Computed values

## rhombohedral perovskite lanthanum aluminum oxide, V_{La}-Sr_{La} associate
HSE06 results
remark: Sr_La–v_La(+1) has rearranged away from the named sites; the host may rearrange around Sr_La–v_La(+1); a lower state of Sr_La–v_La(+1) may be missing
magnetic moment (q = +1): 1 μ_B

## Sc4Ag3In2 in C2/m
r2SCAN results
hyperbolic bandwidth: 0.00 eV
average imaginary part of the interband relative permittivity (800–2500 nm): 32

## Mg2NbPd3 in P4/mmm, (101) surface, 11.3 Å film
PBEsol results
WF: 4.06 eV

## Pd3Al7 in Im-3m, cubic
r2SCAN results
imaginary dielectric function ε2 (interband only) at 3 eV: 20
imaginary dielectric function ε2 (interband only) at 5 eV: 5.6

## Ba3Yb2MoO9 in P-3m1, trigonal
HSE06 results
calculated bandgap: 3.06 eV

## Ba5SrO6 in C2/m, Ba migration by the interstitial mechanism, charge: 2, path: the easiest
HSE06 on a learned potential's paths results
E_mig: 0.55 eV

## Ga2AlAs3 in I-4m2, -1% biaxial strain in the (001) plane
PBEsol results
min. optical phonon freq. at Γ (imag. as negative): 69.45 1/cm
mean phonon thermal conductivity κph at a temperature of 300 K: 30.86 W/(m·K)
in-plane (⊥ c) lattice thermal conductivity at 300 K: 33.00 W/(m·K)
direction-averaged lattice contribution to the thermal conductivity at 300 K with every element isotopically pure: 31.27 W/(m·K)

## Sr2CoNbO6 in Fm-3m
r2SCAN+U results
maximum phonon frequency: 845 1/cm
arithmetic mean of the phonon frequencies: 347 1/cm
TD derived from the average phonon frequency: 666 K
largest phonon band gap: 103 1/cm
zero-point energy (ZPE): 64.6 meV atom⁻¹
specific heat at constant volume at 298 K: 0.457 J g⁻¹ K⁻¹

## ScMn2Sn2 in I4/mmm, tetragonal
r2SCAN results
ρλ along the worst axis: 26.0 ×10⁻¹⁶ Ω m²
spin polarisation of the current: 27 %

## VCoAl2 in P4/mmm, tetragonal
r2SCAN results
G-modulus: 104 GPa
modulus of elasticity in tension: 256 GPa

## ErHPo in P-6m2, hexagonal
r2SCAN results
NN Er–H separation: 2.32 Å
NN Er–Po separation: 3.17 Å

## NbMoCo5Al in Amm2, orthorhombic
HISS results
remark: doubtful: the cell isn't fully relaxed
near-Fermi-level density of states (DOS, window half-width ≈ 0.4 eV): 0.456 states/eV per atom

## V2Ir9Cu in P4/mmm, tetragonal
r2SCAN results
electric field gradient (EFG) Vzz at vanadium nuclei: 0.41 ×10²¹ V/m²
asymmetry parameter η of the V EFG tensor: 0.00
modulus of the vanadium nuclear quadrupole coupling e²Qq/h: 0.518 MHz
position of the highest-frequency peak in the vanadium NQR spectrum: 0.111 MHz
electric field gradient (EFG) Vzz at copper nuclei: 0.73 ×10²¹ V/m²
asymmetry parameter η of the Cu EFG tensor: 0.00

## Ru2TaSn in I4/mmm, tetragonal
r2SCAN results
plasma energy: 3.39 eV
rms Fermi velocity ⟨v_F²⟩^(1/2): 4.37 ×10⁵ m/s
ρ·λ: 19.1 ×10⁻¹⁶ Ω m²
ħω_p,min: 1.98 eV
highest plasma frequency ωp in any direction: 3.90 eV
ρ0λ along the best axis: 14.4 ×10⁻¹⁶ Ω m²

## Ba2CePtO6 in Fm-3m, cubic
HSE06 results
calculated bandgap: 3.16 eV

## PrTa3O9 in P21/m
r2SCAN results
avg. Bader charge (Pr): 2.30 e
avg. Bader charge (Ta): 3.05 e
avg. Bader charge (O): -1.27 e